RuRh7Pt4 (space group P-3m1) by r2SCAN => DOS spin polarization at E_F 9 %
Sn3Fe2 (space group P-4c2) by r2SCAN => DOS spin polarization at E_F -3 %
Ca6MgAl2 (space group Immm) by r2SCAN => DOS spin polarization at E_F -13 %